First-principles data

1. Sc₄SnO (No. 15): r2SCAN meta-GGA average interband contribution to Im(ε) in the 800–2500 nm range 34
2. FePSe (P21/c): r2SCAN meta-GGA ρ 6.31 g/cm^3, energy above the convex hull of competing phases 3 meV per atom, E_coh per atom 3.91 eV/atom [measured: density = 6.2 g/cm³ (arsenopyrite type, 298 K, X-ray density)]
3. Nb₃S₅ (No. 1), holes: HSE06 + SOC thermoelectric power (TEP) at 600 K with doping of 1e+18 per cubic centimetre 17 μV/K, thermoelectric power (TEP) at 600 K with doping of 1e+19 per cubic centimetre 24 μV/K, thermoelectric power (TEP) at 600 K with doping of 1e+20 per cubic centimetre 75 μV/K, thermoelectric power (TEP) at 600 K with doping of 1e+21 per cubic centimetre 48 μV/K
4. CoRu₃Sb₉Te₃ (No. 148): Boltzmann equation in r2SCAN Wigner coherence term as a fraction of the total lattice thermal conductivity at 300 K (r2SCAN, Boltzmann transport) 1.75 %, κL,max/κL,min at 300 K (r2SCAN, BTE) 1.07, lattice contribution to the thermal conductivity along the least conducting axis at 300 K, calculated by solving the BTE with the r²SCAN functional 9.80 W/m·K, average phonon linewidth-to-frequency ratio at 300 K from the Boltzmann transport equation with r2SCAN 0.32 %, lattice thermal conductivity (κxx + κyy + κzz)/3 at 300 K (r2SCAN, BTE) 10.04 W/m·K, r²SCAN κl,avg at T = 300 K and grain size d = 50 nm 2.9 W/m·K
5. Ba2BePaS5 (P21): r2SCAN+rVV10 V/N 26.0 Å3/atom
6. C₆O₃N₆ (No. 176): r2SCAN+rVV10 (remark: without LO-TO splitting) highest phonon wavenumber at q = 0 (without LO–TO splitting) 2259 cm-1
7. Y₃Cu₈In (No. 160): r2SCAN meta-GGA formation energy from the elements -0.20 eV/atom
8. NaYbP₂O₇ (No. 14): r2SCAN meta-GGA effective density of states in the valence band at 300 K 1.5e+21 per cm³, ΔE to next VB (same spin) 0.00 eV, energy distance to the opposite-spin VBM 0.37 eV
9. Ca₂PtIrO₆ (No. 12): r2SCAN meta-GGA energy above the ground-state hull 5 meV per atom, E_coh per atom 5.25 eV/atom, ρ 8.23 g/cm^3, spin-orbit-corrected formation energy per atom -1.867 eV/atom, cohesion energy calculated with SO coupling 5.14 eV/atom
10. NiTe₆O₁₃ (No. 148), at a temperature of 600 K: r2SCAN+U frequency at 50% cumulative lattice thermal conductivity for 100 nm grains 35 cm-1, frequency at 90% cumulative lattice thermal conductivity for 100 nm grains 218 cm-1
11. InBSb₂ (No. 115): DFT (PBEsol) elastic constant C33 97.49 GPa, elastic constant C44 29.80 GPa, polycrystalline Poisson's ratio ν (Hill average) 0.328, Vickers hardness (empirical model) 3.686 GPa, polycrystalline longitudinal elastic wave velocity vl 3.966 km s⁻¹, transverse sound velocity vt of the polycrystalline aggregate 2.007 km s⁻¹
12. CdFe2I2Br6 (P-3): HSE06 hybrid DFT calculated smallest direct gap 2.00 eV, calculated band gap including spin-orbit coupling 1.93 eV
13. C₁₁H₁₆O₂ (No. 4): r2SCAN+rVV10 shifted to the HSE06 gap refractive index at 589 nm for light polarized along b 1.65, 589 nm refractive index for polarization 18° off the c-axis 1.65, n (λ = 589 nm, E at 17° to a) 1.68
14. monoclinic double perovskite Sr₂ScNbO₆, holes: r2SCAN + SOC thermoelectric power (TEP) at 900 K with doping of 1e+18 per cubic centimetre 886 μV/K, thermoelectric power (TEP) at 900 K with doping of 1e+19 per cubic centimetre 688 μV/K, thermoelectric power (TEP) at 900 K with doping of 1e+20 per cubic centimetre 490 μV/K, thermoelectric power (TEP) at 900 K with doping of 1e+21 per cubic centimetre 291 μV/K
15. perovskite calcium metastannate, missing calcium atom (VCa), defect formation energy minimized over growth conditions: r2SCAN with HSE06 band edges (remark: further charges may be stable) energy of defect formation with the Fermi level at the gap centre 3.01 eV
16. Ta3Si2 (P4/mbm): r2SCAN meta-GGA (remark: metallic, and in good metals electrons carry most of the heat) bulk modulus divided by modulus of rigidity 1.73, longitudinal sound velocity 5.59 km s⁻¹, vt 3.19 km s⁻¹, average sound velocity 3.55 km s⁻¹, T_Debye 423 K, minimum lattice thermal conductivity 1.1 W/m·K
17. Sr₄CaAu₂O₈ (No. 139): r2SCAN meta-GGA absolute value of the nuclear quadrupole coupling constant of calcium 0.641 MHz, highest zero-field quadrupole resonance frequency of the Ca nuclei 0.137 MHz, principal component of the electric field gradient at the oxygen site 14.5 ×10²¹ V/m², ηQ(O) 0.13, absolute value of the nuclear quadrupole coupling constant of oxygen 8.98 MHz, highest zero-field quadrupole resonance frequency of the O nuclei 2.68 MHz
18. Fm-3m TaN(100) on Fm-3m Na2Se(111), fit 2: r2SCAN+rVV10 with HSE06 band edges (remark: this method failed a lab check: a barrier's change between two metals on one substrate) n-type Schottky barrier height 0.385 eV, p-type Schottky barrier height 2.56 eV
19. NaAuS₃ (No. 15): r2SCAN shifted to the HSE06 gap calculated absorption onset energy minus bandgap 0.44 eV, absorption threshold for vertical transitions at α = 10 μm⁻¹ 3.26 eV, absorption coefficient at 589 nm from direct transitions 0.00 per μm, limiting efficiency of a 0.5-micrometre-thick solar cell based on the direct absorption spectrum 6.2 %
20. Sr3SiO5 (I4/mcm), holes: HSE06 + SOC thermoelectric power (TEP) at 600 K with doping of 1e+18 per cubic centimetre 828 μV/K, thermoelectric power (TEP) at 600 K with doping of 1e+19 per cubic centimetre 630 μV/K, thermoelectric power (TEP) at 600 K with doping of 1e+20 per cubic centimetre 431 μV/K, thermoelectric power (TEP) at 600 K with doping of 1e+21 per cubic centimetre 233 μV/K
21. Y4SnTe4 (C2/m), at 600 K: r2SCAN+rVV10 (remark: metallic, and in good metals electrons carry most of the heat; the lattice part leaves out scattering by electrons, so may be too high) lattice thermal conductivity (kL) 2.3 W/m·K, κ_lat without phonon-isotope scattering 2.3 W/m·K, lattice thermal conductivity of a polycrystal with 100 nm grains 1.7 W/m·K, lattice thermal diffusivity 1.8 mm²/s, isochoric volumetric heat capacity 1.26 MJ/(m³ K), anharmonic phonon linewidth as a percentage of phonon frequency (weighted by heat capacity) 1.8
22. Ba2ZnSnTe5 (Cmc21): HSE06 hybrid DFT calculated band gap Eg 0.00 eV
23. amorphous Si83Mg11La6 oxide: r2SCAN meta-GGA (remark: a learned potential made the glass) calculated Eg (with band tails) 4.452 eV
24. Sc₂TiAlN (No. 123): DFT (PBEsol) elastic constant C33 281.0 GPa, elastic constant C44 95.47 GPa, direction-averaged Drude plasma frequency 3.670 eV, ωp (basal plane) 3.697 eV, c-axis Drude plasma frequency 3.614 eV, orientationally averaged ρλ figure of merit 13.19 10⁻¹⁶ Ω m²
25. alpha-manganese monosulfide: RPBE spin moment per Mn atom 4.19 μ_B [measured: ordered moment = 5 μB (α, for Mn, low temperature, neutron diffraction)]
26. C16H20Cl2CuN8O6 (P-1): r2SCAN+rVV10 energy above the ground-state hull 189 meV per atom, E_coh per atom 4.74 eV/atom, ρ 1.90 g/cm^3
27. Hf3TiFe4 (P4/mmm): r2SCAN meta-GGA shortest Ti–Fe distance 2.62 Å, shortest Hf–Fe distance 2.69 Å
28. Sc₄RhPt₂ (No. 166): r2SCAN meta-GGA colour parameter L* 75, CIELAB a* (+ red, − green) -3, CIE b* 15, CIELAB chroma 15
29. CeSiBO₅ (No. 144): r2SCAN+U average phonon frequency of the Ce atoms 133 cm-1, average phonon frequency of the Si atoms 593 cm-1, average phonon frequency of the B atoms 840 cm-1, average phonon frequency of the O atoms 520 cm-1
30. MgIrZn (No. 74), recoil-free γ-ray resonance absorption by iridium-193: r2SCAN meta-GGA isomer shift (IS) at the Ir site relative to Ir metal 0.14 mm/s
31. Sc₃Ni₃LiZn₂Al₃ (No. 44): optB88-vdW (remark: doubtful: it includes the strain energy of another functional's geometry) energy of mixing ΔE_mix (reference states: ScNiZnAl and ScNiLiAl, both in space group F-43m) -5.412 meV per atom
32. Au2ZnAl (C2/m): r2SCAN meta-GGA plasma energy ħω_p 7.70 eV, rms band velocity at the Fermi level 12.6 ×10⁵ m/s, product of electrical resistivity ρ and carrier mean free path λ 10.9 ×10⁻¹⁶ Ω m², minimum unscreened plasma frequency 7.37 eV, largest principal value of ωp 8.06 eV, best-axis ρλ 10.3 ×10⁻¹⁶ Ω m²